When ScHf5Co6 (Cmmm) is calculated with DFT-r2SCAN, the energy above the hull (EAH) is 0.0 meV per atom, the cohesive energy Ec is 5.76 eV atom⁻¹, the DOS at the Fermi level is 0.36 per eV per atom, the band value of the electronic specific heat coefficient is 10.2 mJ/(mol K²), the calculated density is 11.28 g/cm3 and the spin-orbit-corrected formation energy per atom is -0.418 eV atom⁻¹.
When Ti2CrCo (P4/mmm) is calculated with DFT-r2SCAN, the energy above the hull (EAH) is 73 meV per atom, the cohesive energy Ec is 4.53 eV atom⁻¹, the DOS at the Fermi level is 0.86 per eV per atom, the band value of the electronic specific heat coefficient is 8.08 mJ/(mol K²) and the calculated density is 6.28 g/cm3.
We ran PBEsol+DMFT on RhSn (Pm-3m) and found that its Sommerfeld coefficient γ is 3.724 mJ/(mol K²).
When MgCo2B2 (I4/mmm) is calculated with PBEsol+DMFT, the Sommerfeld coefficient γ is 3.115 mJ/(mol K²).
When TiCo4Au (F-43m) is calculated with PBEsol+DMFT, the Sommerfeld coefficient γ is 80.34 mJ/(mol K²).
We ran PBEsol+DMFT on Na2FeH4 (I4/mmm) and found that its Sommerfeld coefficient γ is 23.716 mJ/(mol K²).
When BaMgF4 (Cmc21) is calculated with r2SCAN, harmonic, at constant volume, the harmonic heat capacity at 298 K by r2SCAN is 129.6 J/(mol K).
When Nb2Pt (I4/mcm) (cell parameters taken from Nb2Co) is calculated with PBEsol+DMFT, the Sommerfeld coefficient γ is 7.791 mJ/(mol K²).
We ran r2SCAN+rVV10 on melt-quenched amorphous 57.5Ta2O5-29.9TiO2-12.6ZrO2 (mol%) (remark: a learned potential made the glass) and found that its vibrational entropy at 300 K is 2.36 k_B per atom and its phonon zero-point energy is 72.3 meV per atom.
When scheelite dysprosium orthovanadate (DyVO4) is calculated with DFT-r2SCAN, the CV,m at 50 K is 16.2 J/(mol K), the CV,m at 100 K is 46.8 J/(mol K), the CV,m at 200 K is 88.2 J/(mol K), the CV,m at 298 K is 110.4 J/(mol K), the CV,m at 600 K is 136.2 J/(mol K) and the CV,m at 1000 K is 144.6 J/(mol K).
We ran DFT-r2SCAN on Hg2ZnS3 (Cmc2_1) and found that its CV,m at 50 K is 56.4 J/(mol K), its CV,m at 100 K is 93.0 J/(mol K), its CV,m at 200 K is 128.4 J/(mol K), its CV,m at 298 K is 139.2 J/(mol K), its CV,m at 600 K is 147.0 J/(mol K) and its CV,m at 1000 K is 148.8 J/(mol K).
When Ca3Co2O6 (R-3c) is calculated with r2SCAN, harmonic, the band-edge frequency ratio f_upper/f_lower of the first phononic bandgap calculated with r2SCAN (1 if no gap exists) is 1.08, the r2SCAN ZPE is 61.8 meV per atom, the S_vib(298 K, r2SCAN) is 210 J/(mol K) and the volumetric lattice heat capacity CV/V at 298 K from r2SCAN harmonic phonons is 2.96 MJ/(m³·K).